Computed values

CKN5O2 (space group No. 14) was studied in r2SCAN, where its elastic constant (C11) equals 23.0 GPa, its elastic constant (C12) equals 15.1 GPa, its elastic constant (C13) equals 15.6 GPa, its elastic constant (C22) equals 22.8 GPa, its elastic constant (C23) equals 9.2 GPa and its elastic constant (C33) equals 22.6 GPa. Within r2SCAN, RbBe2(BO3)F2 (space group R32) is found to have an elastic constant (C11) of 225 GPa, an elastic constant (C12) of 62.5 GPa, an elastic constant (C13) of 22.5 GPa, an elastic constant (C33) of 35.0 GPa, an elastic constant (C44) of 21.7 GPa and an elastic constant (C14) of 9.2 GPa. RbCr(C2O4)2·2H2O (space group C2/m) was studied in r2SCAN+U, where its elastic constant (C46) equals 2.9 GPa. Within r2SCAN and HSE06, CuO9S3 (space group No. 9) is found to have an elastic constant (C44) of 22.7 GPa, an elastic constant (C55) of 19.0 GPa, an elastic constant (C66) of 14.8 GPa, an elastic constant (C15) of -8.6 GPa, an elastic constant (C25) of 2.4 GPa and an elastic constant (C35) of 0.5 GPa. Mg3O4Zn (space group No. 65) was studied in r2SCAN, where its elastic constant (C11) equals 338 GPa, its elastic constant (C12) equals 119 GPa, its elastic constant (C13) equals 61.8 GPa, its elastic constant (C22) equals 287 GPa, its elastic constant (C23) equals 113 GPa and its elastic constant (C33) equals 344 GPa. Within r2SCAN+rVV10, C12H2AgBr2N4 (space group No. 2) is found to have an elastic constant (C24) of -13.6 GPa, an elastic constant (C25) of -3.6 GPa, an elastic constant (C26) of 9.4 GPa, an elastic constant (C34) of -15.8 GPa, an elastic constant (C35) of -0.8 GPa and an elastic constant (C36) of 1.0 GPa. Within r2SCAN, CaMg2Sn3 (space group No. 65) is found to have an elastic constant (C11) of 62.1 GPa, an elastic constant (C12) of 39.5 GPa, an elastic constant (C13) of 34.3 GPa, an elastic constant (C22) of 65.7 GPa, an elastic constant (C23) of 33.1 GPa and an elastic constant (C33) of 86.1 GPa. Ba2SrPd (space group Immm) was studied in r2SCAN+rVV10, where its elastic constant (C44) equals 8.6 GPa, its elastic constant (C55) equals 5.9 GPa and its elastic constant (C66) equals 9.9 GPa.